With r²SCAN, we obtain for Cu4Al in Cmmm a volume of the unit cell (Z = 2) of 135.7 Å³ and a volume per atom of 13.57 Å³.